SrCaMgP2 (Cmc21)
functional: r²SCAN + spin-orbit coupling
intrinsic carrier density at 900 K: 7.6e+15 cm^-3

A15 SbTa3
functional: HSE06 + spin-orbit coupling
intrinsic carrier density at 300 K: 4.8e+20 cm^-3
intrinsic carrier density at 600 K: 5.7e+20 cm^-3
intrinsic carrier density at 900 K: 7.3e+20 cm^-3